First-principles data

1. Pb₃Si₅ (C222, orthorhombic): r2SCAN volume of the conventional unit cell (16 atoms) 355.0 Å³, volume per atom 22.19 Å³
2. SrGaAlSe₄ (P4/nbm, tetragonal): r2SCAN+rVV10 volume of the conventional unit cell (Z = 2) 370.8 Å³, volume per atom 26.48 Å³
3. Sn (Fm-3m, cubic): PBEsol (remark: doubtful) volume of the conventional unit cell 106.4 Å³, number of atoms in the cell 4
4. TiTaRu₄Al₂ (P4/mmm, tetragonal): PBE volume of the conventional unit cell (8 atoms) 115.5 Å³
5. SrAg₂Te₂ (Fmmm, orthorhombic): HSE06 volume of the conventional unit cell (20 atoms) 559.3 Å³
6. In₂AlGaSSe₃ (Cm, monoclinic): rVV10 volume of the conventional unit cell (16 atoms) 433.7 Å³
7. Co₃Pd (P-6m2, hexagonal): EAM (force field) volume of the conventional unit cell (Z = 1) 48.85 Å³
8. YGa2AlN4 (Cm): PET-MAD-S 1.6 (machine-learned potential) volume of the conventional unit cell 203.6 Å³, number of formula units Z 2, volume per atom 12.73 Å³
9. Ag₃VO₄ (P2₁2₁2, orthorhombic): r2SCAN volume of the conventional unit cell (16 atoms) 225.8 Å³
10. Rh2Ag (P-3m1): HSE06 volume of the conventional unit cell (Z = 1) 44.29 Å³
11. PrPt₃B (P4mm, tetragonal): r2SCAN volume of the conventional unit cell 82.95 Å³, number of formula units Z 1
12. HfPt₂S₆ (P-31m, trigonal): PBE+D3(BJ) volume of the conventional unit cell 181.9 Å³, number of formula units Z 1
13. half-Heusler ScNiSb: WC volume of the conventional unit cell 220.1 Å³, number of atoms in the cell 12
14. Y2Pt8B (Amm2): r2SCAN volume of the conventional unit cell 377.1 Å³, number of atoms in the cell 22, volume per atom 17.14 Å³
15. BaZn2Bi2 (I4/mmm): r2SCAN volume of the conventional unit cell 283.7 Å³, number of formula units Z 2, volume per atom 28.37 Å³
16. La₂TiAu₄O₂ (I4/mmm, tetragonal): r2SCAN volume of the conventional unit cell (Z = 14) 2331 Å³, volume per atom 18.50 Å³
17. Y₂C electride (R-3m, rhombohedral): LDA volume of the conventional unit cell (hexagonal axes) 193.5 Å³, number of formula units Z 3
18. InGa₃As₂P₂ (Pmm2, orthorhombic): HSE06 volume of the conventional unit cell 182.8 Å³, number of formula units Z 1, volume per atom 22.85 Å³
19. CuBi2S3F (P21/m): PET-OMat-S+D3(BJ) (machine-learned potential) volume of the conventional unit cell (Z = 2) 273.5 Å³
20. ZrSi₅N₈ (Pm, monoclinic): PBE volume of the conventional unit cell 163.5 Å³, number of atoms in the cell 14
21. SiH₂F₂ (P2₁/c, monoclinic): r2SCAN+D3 volume of the conventional unit cell (20 atoms) 262.8 Å³
22. AuTlSe2 (I-4m2): LDA volume of the conventional unit cell 188.5 Å³, number of atoms in the cell 8
23. LaSiCN (Cmce): HSE06 volume of the conventional unit cell 446.7 Å³, number of formula units Z 8
24. MnRuAs (P-62m, hexagonal): r2SCAN volume of the conventional unit cell (9 atoms) 132.8 Å³